With r2SCAN meta-GGA, we obtain for a-Hf0.91Sc0.09O1.757N0.132 (remark: a learned potential made the glass) a static dielectric constant ε0 of 19.468.

Calculations on Al₀.₇₄Zr₀.₁₄Hf₀.₁₂O₀.₆₅N₀.₆₅ glass with r2SCAN meta-GGA (remark: a learned potential made the glass) yield a static dielectric constant ε0 of 12.691.